Simulation summary

K4ZnAs2 (space group R-3m) / PBE / unit cell volume (hexagonal axes): 787.6 Å³ / number of atoms in the cell: 21